Computed values

| formula | symmetry | case | functional | remark | result |
|---|---|---|---|---|---|
| Mn4GaGe3 | R3 | - | PBEsol+DMFT | - | maximum PM-phase persistent d-shell moment 2.062 μB; instantaneous d-shell moment (maximum over sites) 2.722 μB |
| Al2CoIr | #139 | lattice fixed to that of CoNiAl2 | PBEsol+DMFT | - | maximum PM-phase persistent d-shell moment 0.185 μB; instantaneous d-shell moment (maximum over sites) 1.315 μB; effective mass enhancement 1.325 |
| AgCuTi4 | #123 | - | PBEsol+DMFT | - | maximum PM-phase persistent d-shell moment 0.107 μB; instantaneous d-shell moment (maximum over sites) 1.684 μB; effective mass enhancement 1.156 |
| Co3IrNi3 | #160 | - | PBEsol+DMFT | - | maximum PM-phase persistent d-shell moment 0.971 μB; instantaneous d-shell moment (maximum over sites) 1.687 μB; effective mass enhancement 2.255 |
| B2Mo5P | #140 | - | PBEsol+DMFT | - | maximum PM-phase persistent d-shell moment 0.142 μB; instantaneous d-shell moment (maximum over sites) 1.740 μB; effective mass enhancement 1.109 |
| CaCuO2 | P4/mmm | - | PBEsol+DMFT | - | maximum PM-phase persistent d-shell moment 0.233 μB; instantaneous d-shell moment (maximum over sites) 0.792 μB; effective mass enhancement 2.057 |
| Mo3NP | #63 | lattice fixed to that of Cr3NP | PBEsol+DMFT | - | maximum PM-phase persistent d-shell moment 0.063 μB; instantaneous d-shell moment (maximum over sites) 1.708 μB; effective mass enhancement 1.109 |
| AuBa4Rh2Zn | #187 | (11-20) face, d_slab = 4.5 Å | PBEsol+DMFT | - | maximum PM-phase persistent d-shell moment 0.085 μB; instantaneous d-shell moment (maximum over sites) 0.905 μB; effective mass enhancement 1.024 |
| O12Ru2Y5 | #12 | - | PBEsol+DMFT | - | maximum PM-phase persistent d-shell moment 1.853 μB; instantaneous d-shell moment (maximum over sites) 2.258 μB |
| Fe4MnTi | #216 | - | PBEsol+DMFT | - | maximum PM-phase persistent d-shell moment 3.311 μB; instantaneous d-shell moment (maximum over sites) 3.531 μB |
| Co2MoNi3 | #187 | - | PBEsol+DMFT | - | maximum PM-phase persistent d-shell moment 0.999 μB; instantaneous d-shell moment (maximum over sites) 1.741 μB; effective mass enhancement 2.315 |
| FeCuO | P4/nmm | - | PBEsol+DMFT | not the ground state | maximum PM-phase persistent d-shell moment 3.713 μB; instantaneous d-shell moment (maximum over sites) 3.775 μB |
| BaCo2Ge | #194 | at a pressure of 6 GPa | PBEsol+DMFT | - | maximum PM-phase persistent d-shell moment 0.413 μB; instantaneous d-shell moment (maximum over sites) 1.395 μB; effective mass enhancement 1.660 |
| Au2CrO2 | #164 | - | PBEsol+DMFT | - | maximum PM-phase persistent d-shell moment 2.857 μB; instantaneous d-shell moment (maximum over sites) 3.026 μB |
| tetragonal BCr | - | - | PBEsol+DMFT | - | maximum PM-phase persistent d-shell moment 0.165 μB; instantaneous d-shell moment (maximum over sites) 1.868 μB; effective mass enhancement 1.230 |
| BiSbTi2Zr2 | #107 | - | PBEsol+DMFT | - | maximum PM-phase persistent d-shell moment 0.302 μB; instantaneous d-shell moment (maximum over sites) 1.683 μB; effective mass enhancement 1.266 |